Simulation summary

We ran optB88-vdW on WHf3Te8 in P-6m2 and found that its volume is 30.7 Å³/atom.
When Ba2SrMg9 in R-3m is calculated with r²SCAN, the mean Bader charge (Ba) is 0.93 e, the mean Bader charge (Sr) is 1.30 e and the mean Bader charge (Mg) is -0.35 e.
When BaS2 in I4/mcm (at 300 K) is calculated with r2SCAN+rVV10, the lattice thermal conductivity is 3.2 W/(m K), the isotopically pure lattice thermal conductivity is 3.2 W/(m K), the lattice thermal conductivity in 100 nm grains is 2.2 W/(m K), the lattice thermal diffusivity is 2.3 mm²/s, the isochoric heat capacity is 1.41 MJ/(m³ K) and the heat capacity weighted anharmonic linewidth percent of frequency is 2.5.
When Y2(O2)3 in P-1 is calculated with r²SCAN, the density is 5.04 g/cm³, the energy above competing phases is 173 meV/atom and the cohesive energy is 5.42 eV/atom.
We ran N12 on BSiPN4 in R3, no. 146 and found that its volume is 11.4 Å³/atom.
We ran PBEsol on Al3PSb2 in P3m1 (remark: without LO-TO splitting) and found that its highest zone-center phonon is 427 cm-1.
When cubic perovskite TlMnCl3 is calculated with AM05 (remark: in its own antiferromagnetic order), the magnetic moment is 0.00 μB/atom.
We ran r²SCAN on RbAgHfSeS2 in P21/m, no. 11 and found that its bulk modulus is 35 GPa.
We ran r²SCAN on BaIrZnIn2 in P4/mmm, no. 123 and found that its mean Bader basin volume (Ba) is 29.9 Å³, its mean Bader basin volume (Ir) is 26.6 Å³, its mean Bader basin volume (Zn) is 21.1 Å³ and its mean Bader basin volume (In) is 27.3 Å³.
We ran r²SCAN on Gd3Pt5 in P-62m, no. 189 and found that its magnetic moment is 0.00 μB/atom.
We ran PBEsol on ordered LiZnAs0.5P0.5 in Cm, no. 8 and found that its calculated band gap is 0.85 eV.
We ran PBEsol on PdGe in P213, no. 198 and found that its lowest optical phonon at the zone centre (negative if imaginary) is 65.00 cm⁻¹.
We ran r²SCAN on Ba8Pd2In3 in C2/m and found that its plasma frequency is 1.78 eV, its rms Fermi velocity is 2.58 ×10⁵ m/s, its resistivity times mean free path is 43.0 ×10⁻¹⁶ Ω m², its lowest plasma frequency is 1.60 eV, its highest plasma frequency is 1.96 eV and its resistivity times mean free path along best axis is 36.8 ×10⁻¹⁶ Ω m².
We ran r²SCAN on Na3HfF8 in Cmcm and found that its magnetic moment is 0.00 μB/atom.
We ran r2SCAN+U on CaFeO(AsO4) in C2/c and found that its volume is 12.2 Å³/atom.
When ScZr2Ir4Zn in R-3m, no. 166 is calculated with r²SCAN, the electrons per atom (filled shells, Sc 3d) is 1.8, the band centre from the Fermi level (filled shells, Sc 3d) is -3.46 eV, the electrons per atom (filled shells, Zr 4d) is 3.0, the band centre from the Fermi level (filled shells, Zr 4d) is -3.68 eV, the electrons per atom (filled shells, Ir 5d) is 8.1 and the band centre from the Fermi level (filled shells, Ir 5d) is -3.41 eV.